r2SCAN+rVV10 predicts that a neutral Sn vacancy in chalcopyrite ZnSnAs2 (I-42d) (Sn-rich) (remark: ends as As on Sn's site beside a vacancy of As) has a total magnetic moment change ΔM of 0.0 μB.

r2SCAN meta-GGA gives neutral V(La) in LaFeSi₂ (Cmcm, No. 63) (La-rich chemical potentials) a total magnetic moment change ΔM of 0.0 μB.

r2SCAN+U gives a neutral Fe vacancy in MgFe2(PO4)2 (P1) (site 1a at 0.65 0.8 0.75, Fe-rich) a total magnetic moment change ΔM of 4 μB.

r2SCAN+U predicts that neutral v(V) in VO₂ (Pmma, No. 51) (2f position, fractional coordinates 0.25, 0.5, 0.73, V-rich chemical potential) has a total magnetic moment change ΔM of -5 μB.

r2SCAN meta-GGA predicts that neutral V(Ba) in Ba₅Nb₄O₁₅ (P3̄m1, No. 164) (Wyckoff 2d, x = 1/3, y = 2/3, z = 0.57, barium-rich growth) has a total magnetic moment change ΔM of 0.0 μB.

r2SCAN meta-GGA predicts that neutral V(Ti) in BaSr₃Ti₄O₁₂ (I4mm, No. 107) (Ti-rich chemical potentials) has a total magnetic moment change ΔM of 0.0 μB.